Calculated properties

Formula  Symmetry  System  Functional  Result
cubic Hf1 N4 Y3  #221  -  G0W0@r²SCAN  G0W0 electron lifetime at 2 eV 5.0 fs; inelastic mean free path (IMFP) of 2 eV electrons from G₀W₀ 3.6 nm; inelastic mean free path (IMFP) of 5 eV electrons from G₀W₀ 1.2 nm
cubic Cu3 Sn1  #221  -  G0W0@r²SCAN  G0W0 electron lifetime at 2 eV 14.1 fs; inelastic mean free path (IMFP) of 2 eV electrons from G₀W₀ 17.1 nm; inelastic mean free path (IMFP) of 5 eV electrons from G₀W₀ 4.8 nm; quasihole lifetime at 2 eV from one-shot GW 20.8 fs; hole IMFP at 2 eV (G0W0) 6.6 nm
tetragonal As1 Mo2  #129  start: r²SCAN  G0W0@r²SCAN  G0W0 electron lifetime at 2 eV 6.1 fs; inelastic mean free path (IMFP) of 2 eV electrons from G₀W₀ 1.6 nm; quasihole lifetime at 2 eV from one-shot GW 6.2 fs; hole IMFP at 2 eV (G0W0) 1.9 nm; inelastic mean free path (IMFP) of 5 eV electrons from G₀W₀ 1.0 nm
rhombohedral Be3 Mo1  #166  -  G0W0@r²SCAN  G0W0 electron lifetime at 2 eV 8.9 fs; inelastic mean free path (IMFP) of 2 eV electrons from G₀W₀ 3.4 nm; inelastic mean free path (IMFP) of 5 eV electrons from G₀W₀ 0.9 nm; quasihole lifetime at 2 eV from one-shot GW 11.6 fs; hole IMFP at 2 eV (G0W0) 3.5 nm